HgZnAsI in P3m1 by PBEsol+D3(BJ) => cell volume V 111.6 Å³, number of formula units Z 1
USb2O6 in Cmc21 by r2SCAN+rVV10 => cell volume V 561.6 Å³, number of formula units Z 4
Mg6FeO8 in Fm-3m by r2SCAN+U => cell volume V 582.0 Å³, number of formula units Z 4
Al2GeSe in I-42d by r2SCAN+D3(BJ) => cell volume V (16 atoms) 375.5 Å³
Pb4SSe3 in Pmmm, orthorhombic by PET-OMAD-S (machine-learned potential) => cell volume V 222.1 Å³, number of formula units Z 1
LiFeTaO4 in P4_122, tetragonal by PBE+U => cell volume V 328.7 Å³, number of formula units Z 4
Pb2Ta2O7 in C2 by r2SCAN+rVV10 => cell volume V 895.6 Å³, number of formula units Z 6, volume per atom 13.57 Å³
MoRu5 in P-62m, hexagonal by r2SCAN+rVV10 => cell volume V (6 atoms) 82.27 Å³